compound & space group & system & experiment & functional & remark & result \\
\hline
BiGa$_{2}$Sc$_{8}$ & No. 12 & - & - & r2SCAN meta-GGA & - & elastic constant (C11) 91.0 GPa; elastic constant (C12) 60.9 GPa; elastic constant (C13) 36.0 GPa; elastic constant (C22) 96.7 GPa; elastic constant (C23) 42.4 GPa; elastic constant (C33) 135 GPa \\
Zn$_{3}$Pd$_{2}$Sr & No. 191 & - & - & r2SCAN meta-GGA & - & unscreened plasma energy of free electrons 6.20 eV; least unscreened plasma energy over polarisations 5.17 eV; lowest plasmon 11.66 eV; plasmonic quality −ε1/ε2 at 633 nm 1.3; sunlight absorbed by an opaque piece 30 %; daylight through a 10 nm film 46 % \\
ZnNi$_{4}$Zr & No. 216 & - & - & r2SCAN meta-GGA & - & net magnetic moment 0.00 μB per atom \\
NiSbSe & No. 31 & - & - & r2SCAN meta-GGA & - & resistivity times mean free path along worst axis 19.3 ×10⁻¹⁶ Ω m²; spin polarisation of current 5 % \\
Rh$_{6}$NbSc & No. 225 & - & - & r2SCAN meta-GGA & - & permittivity at 633 nm (ε1) -7.7; permittivity at 633 nm (ε2) 40 \\
aluminium telluride & No. 9 & - & - & r2SCAN meta-GGA & - & volume 32.7 Å³ per atom \\
MnCsH$_{3}$ & No. 194 & - & - & HSE06 hybrid DFT & - & computed band gap 2.41 eV \\
FeK$_{4}$P$_{2}$S$_{8}$ & No. 2 & - & - & r2SCAN+rVV10 & - & mean electron effective mass 3.70 electron masses \\
SnK$_{3}$Se$_{3}$ & No. 14 & - & - & r2SCAN+rVV10 & - & elastic constant (C11) 30.9 GPa; elastic constant (C12) 13.1 GPa; elastic constant (C13) 14.1 GPa; elastic constant (C22) 34.5 GPa; elastic constant (C23) 11.6 GPa; elastic constant (C33) 42.6 GPa \\
GaTl$_{3}$Na$_{2}$I$_{6}$ & No. 12 & - & - & r2SCAN+rVV10 & - & mean Bader charge (Na) 0.87 e; mean Bader charge (Tl) 0.58 e; mean Bader charge (Ga) 0.56 e; mean Bader charge (I) -0.67 e \\
PtTm$_{2}$ & No. 62 & neutral Tm vacancy (V$_\text{Tm}$), site 4c at 0.01 0.25 0.17, Tm-rich & - & r2SCAN meta-GGA & - & formation energy 2.05 eV \\
Ir$_{2}$ZrHfSb$_{2}$ & No. 6 & - & - & r2SCAN shifted to the HSE06 gap & - & computed onset above band gap 0.04 eV; onset of direct absorption at 10 per μm 2.72 eV; direct absorption at 589 nm 1.4 per μm; efficiency of an ideal solar cell 0.5 μm thick by direct absorption 20.5 % \\
Rh$_{2}$Ti$_{2}$SbAs & No. 6 & Rh vacancy (V$_\text{Rh}$), site 1a at 0.24 0 1.0 & - & HSE06 hybrid DFT & - & transition level above valence band (-2/-3) 1.22 eV; transition level below conduction band (-2/-3) 0.28 eV \\
Cd6S2SeTe3 & Cm & +2% biaxial strain in the (001) plane, other dimensions held & - & PET-OMAD-S+D3(BJ) (machine-learned potential) & - & energy relative to the unstrained cell 7.967 meV/atom; mean in-plane stress, positive in tension 2.116 GPa \\
LaRhP & I41md & (110) surface, 7.2 Å film & bulk LaRhP (I41md): band gap 0 eV (a metal, no gap) & HSE06 hybrid DFT & - & computed band gap 0.00 eV \\
ScAgSrSe$_{3}$ & No. 11 & - & - & r2SCAN shifted to the HSE06 gap & - & computed onset above band gap 0.70 eV; onset of direct absorption at 10 per μm 2.81 eV; direct absorption at 589 nm 0.93 per μm; efficiency of an ideal solar cell 0.5 μm thick by direct absorption 15.9 % \\
CaLaFeSnO6 & Pc & - & - & r2SCAN meta-GGA & - & volume 12.4 Å³ per atom \\
AlIn$_{5}$As$_{6}$ & No. 157 & neutral In vacancy (V$_\text{In}$) (site 1 of 2), 36-atom cell & - & r2SCAN+D3(BJ)-ATM & doubtful & net spin moment of the cell 0.500 μB; largest spin moment on one atom 0.079 μB \\
orthorhombic tritantalum pentanitride & - & holes in the valence band & - & r2SCAN+SOC & - & Seebeck coefficient at 900 K (doping 1e+18 per cm³) 681 μV/K; Seebeck coefficient at 900 K (doping 1e+19 per cm³) 483 μV/K; Seebeck coefficient at 900 K (doping 1e+20 per cm³) 289 μV/K; Seebeck coefficient at 900 K (doping 1e+21 per cm³) 117 μV/K \\
BaSrNi4Sn2 & P-6m2 & - & - & r2SCAN meta-GGA & - & interband ε2 (0.5 eV) 6.7; interband ε2 (0.75 eV) 6.7; interband ε2 (1 eV) 12; interband ε2 (1.25 eV) 14; interband ε2 (1.5 eV) 12; interband ε2 (2 eV) 11 \\
CoSi contact to AlSb (001) & - & - & - & r2SCAN with HSE06 band edges & this method failed a lab check: a barrier's change between two contacts on one III–V crystal; this method failed a lab check: a barrier's change between two nitrides or other such compounds on Si or Ge & electron barrier 0.82 eV; hole barrier 0.75 eV \\
SnAu$_{2}$K$_{2}$S$_{4}$ & No. 2 & Sb incorporated on the Sn sublattice (Sb$_\text{Sn}$) & - & r2SCAN+rVV10 with HSE06 band edges & - & unpaired electrons (charge +1) 0.00; unpaired electrons (charge 0) 1; unpaired electrons (charge -1) 0.00 \\
YHSe2 & P21/m & sheet, 2 layers & - & HLE17 & - & surface electron affinity 5.17 eV \\
Rb$_{6}$BrCl$_{2}$F$_{3}$ & No. 12 & - & - & r2SCAN+rVV10 shifted to the HSE06 gap & - & onset of direct absorption at 1 per μm 5.95 eV; computed onset above band gap 0.27 eV; onset of direct absorption at 10 per μm 7.26 eV; direct absorption at 589 nm 0.00 per μm; efficiency of an ideal solar cell 0.5 μm thick by direct absorption 0.0 % \\
InGa5AlAs7 & R3m & neutral Ga vacancy (site 2 of 5), 42-atom cell, from the pure elements & - & r2SCAN+D3(BJ)-ATM & doubtful: it includes the strain energy of another functional's geometry & formation energy 3.87 eV \\
Sc$_{2}$OBr$_{3}$ & No. 12 & - & - & r2SCAN+rVV10 shifted to the HSE06 gap & - & refractive index at long wavelengths 2.36; electronic permittivity 5.59; refractive index at 589 nm 2.39; birefringence at long wavelengths 0.098; birefringence at 589 nm 2.012; onset of direct absorption at 1 per μm 1.32 eV \\
GaY$_{4}$N$_{3}$ & No. 194 & - & - & r2SCAN+rVV10 & - & work of adhesion to Cu(001) by r2SCAN+rVV10 3.32 J/m²; wetting ratio with Cu(001) by r2SCAN+rVV10 0.81 \\
baddeleyite-type niobium(V) oxynitride & No. 14 & - & - & BSE on r2SCAN & - & linear dichroism of the N K edge 1.44 Mb; depth of the N K edge's first peak under the conduction band by the Bethe-Salpeter equation -0.8 eV \\
Al$_{5}$Au$_{3}$Y$_{2}$ & No. 72 & - & - & r2SCAN meta-GGA & - & reflectance (450 nm) 49 %; reflectance (550 nm) 47 %; reflectance (633 nm) 49 %; reflectance (650 nm) 49 % \\
SnEuSi$_{3}$O$_{9}$ & No. 188 & - & - & r2SCAN meta-GGA & - & electron mass (in the ab plane) 0.69 m_e; electron mass (along c) 0.59 m_e \\
Rb2CaCrCl6 & I4/mmm & - & - & r2SCAN+U+rVV10 & - & nearest neighbours (Cr–Cl) 2.40 Å; nearest neighbours (Ca–Cl) 2.65 Å; nearest neighbours (Rb–Cl) 3.59 Å \\
monoclinic neodymium orthoniobate & - & - & - & GW (G0W0 from r2SCAN) & 4f levels left out & computed least direct gap 5.89 eV; quasiparticle weight at valence top 0.76; quasiparticle weight at conduction bottom 0.81 \\